Task: estimate the r²SCAN+rVV10 result for ZrSi2(010) deposited on Li3TaO4(001) (remark: this method failed a lab check: work of separation).
Answer: separation work 1.56 J/m2

Q: What does r²SCAN+rVV10 give for PtGe(101) deposited on SrS2(112) (remark: this method failed a lab check: work of separation)?
A: The separation work is 1.12 J/m2.

Task: estimate the r²SCAN+rVV10 result for Zn3P2(100) deposited on hexagonal Si3N4(10-10).
Answer: separation work 1.75 J/m2, shortest interatomic distance across the interface 1.95 Å and interfacial dipole energy -1.04 eV

Q: What does r²SCAN+rVV10 give for Ga3PO7(11-20) deposited on Tm2O2S(0001)?
A: The separation work is 1.79 J/m2 and the shortest interatomic distance across the interface is 1.83 Å.

Task: estimate the r²SCAN+rVV10 result for F-43m BN(100) on I4/mmm Rb2HgO2(001).
Answer: separation work 0.71 J/m2, shortest interatomic distance across the interface 1.40 Å and interfacial dipole energy 3.32 eV

Q: What does r²SCAN+rVV10 give for MgI2(0001) deposited on rhombohedral Al2O3(0001)?
A: The separation work is 0.329 J/m2, the shortest interatomic distance across the interface is 2.90 Å and the interfacial dipole energy is -0.356 eV.

Q: What does r²SCAN+rVV10 give for NaI(110) deposited on CuGaS2(110)?
A: The separation work is 0.319 J/m2, the shortest interatomic distance across the interface is 2.75 Å and the interfacial dipole energy is -1.19 eV.

Q: What does r²SCAN+rVV10 give for P63/mmc WSe2(0001) on C2/c SrAl4O7(110)?
A: The separation work is 0.387 J/m2, the shortest interatomic distance across the interface is 2.71 Å and the interfacial dipole energy is -0.258 eV.